[PBEsol+DMFT] CoNi5 (No. 189): coefficient of the T-linear term in the electronic heat capacity = 143.70 mJ/(mol K²)
[r2SCAN, harmonic] Ni2GaO4 (No. 227): r2SCAN first phonon gap ω_top/ω_bottom (no gap = 1) = 1.05, zero-point energy E_ZP from r2SCAN phonons = 63.3 meV/atom, r2SCAN vibrational entropy at 298 K = 130.2 J/(mol K)
[r²SCAN] Hf5VSb2 (No. 140): energy above hull (E_hull) = 0.0 meV/atom, atomization energy per atom = 5.63 eV per atom, electronic DOS g(E_F) = 0.78 per eV per atom, bare electronic specific heat coefficient γ = 14.72 mJ/(mol K²), mass per unit volume = 11.72 g cm⁻³, formation energy with SOC = -0.433 eV per atom
[r2SCAN+rVV10] amorphous Al75Sr25 oxide (remark: a learned potential made the glass): S_vib(300 K) = 2.01 k_B per atom, E_ZPE = 82.0 meV/atom
[r²SCAN] LaPt4Au (No. 216): energy above hull (E_hull) = 7 meV/atom, atomization energy per atom = 5.80 eV per atom, electronic DOS g(E_F) = 0.52 per eV per atom, bare electronic specific heat coefficient γ = 7.32 mJ/(mol K²), mass per unit volume = 16.66 g cm⁻³, formation energy with SOC = -0.749 eV per atom
[r²SCAN] Cs3NpO4(OH)2·3H2O (No. 15): C_V,m at 50 K = 111 J/(mol K), C_V,m at 100 K = 189 J/(mol K), C_V,m at 200 K = 275 J/(mol K), C_V,m at 298 K = 326 J/(mol K), C_V,m at 600 K = 403 J/(mol K), C_V,m at 1000 K = 445 J/(mol K)
[GGA-PBEsol] KCdSb (No. 129): entropy at 298.15 K = 139.68 J/(mol K)
[r2SCAN+rVV10] Rb3Ce3InS8 (R-3m): energy above hull (E_hull) = 55 meV/atom, atomization energy per atom = 4.67 eV per atom, electronic DOS g(E_F) = 0.99 per eV per atom, bare electronic specific heat coefficient γ = 35.0 mJ/(mol K²), mass per unit volume = 3.89 g cm⁻³
[r²SCAN] amorphous Fe-Co-B-Cr (31 at.% Co, 20 at.% B and 10 at.% Cr, balance Fe) (remark: a learned potential made the glass): S_vib(300 K) = 3.03 k_B per atom, E_ZPE = 48.3 meV/atom
[PBEsol+DMFT] Co3Pd (Pmmn): coefficient of the T-linear term in the electronic heat capacity = 90.84 mJ/(mol K²)
[r²SCAN] Sc6Sb5Se (No. 12): energy above hull (E_hull) = 3 meV/atom, atomization energy per atom = 4.53 eV per atom, electronic DOS g(E_F) = 0.23 per eV per atom, bare electronic specific heat coefficient γ = 6.5 mJ/(mol K²), mass per unit volume = 5.39 g cm⁻³, formation energy with SOC = -1.242 eV per atom
[PBEsol+DMFT] VPtS3Te (No. 156), on the lattice of SnPtS3Te: coefficient of the T-linear term in the electronic heat capacity = 55.830 mJ/(mol K²)